Simulation summary

Calculations on InSnF3 (Cm, no. 8) with r²SCAN+rVV10 and r²SCAN yield a Fröhlich α (holes) of 3.21, a hole polaron binding energy of 118 meV, a hole-polaron mass m_pol of 1.6 m_0 and an averaged LO-phonon energy ELO of 35 meV.